According to DFT-r2SCAN, rhombohedral ZnCeN<sub>2</sub> (space group R-3m) has a main component V<sub>zz</sub> of the EFG tensor at Ce of 26.9 ×10²¹ V/m², an EFG asymmetry (Ce) of 0.00, a main component V<sub>zz</sub> of the EFG tensor at Zn of -21.1 ×10²¹ V/m², an EFG asymmetry (Zn) of 0.00, an absolute value of the nuclear quadrupole coupling constant of zinc of 62.2 MHz and a highest Zn NQR frequency of 18.6 MHz.
At the r2SCAN shifted to the HSE06 gap + spin-orbit coupling level, monoclinic C<sub>12</sub>H<sub>14</sub>BiBr<sub>5</sub>N<sub>2</sub> (space group P2<sub>1</sub>) shows a long-wavelength refractive index of 2.03, an ε<sub>∞</sub> of 4.13, a refractive index n (λ = 589 nm) of 2.54, an optical anisotropy Δn in the long-wavelength limit of 0.229, an optical anisotropy Δn (589 nm) of 1.080 and a photon energy hν at the 1 per micron onset of direct absorption of 2.09 eV.
According to r2SCAN with HSE06 band edges, the point defect Vac<sub>Na</sub> in monoclinic Ga<sub>2</sub>Na<sub>8</sub>O<sub>7</sub> (space group P2<sub>1</sub>/c) (Wyck. 4e, frac. coords [0.16, 0.5, 0.48]) (remark: further charges may be stable) has an emission bandwidth at 300 K for electron capture by a center of charge 0 of 0.65 eV.
At the HSE06+D3 level, Tl3NbS4 (space group I-43m) shows a net magnetization of 0.00 μB/atom.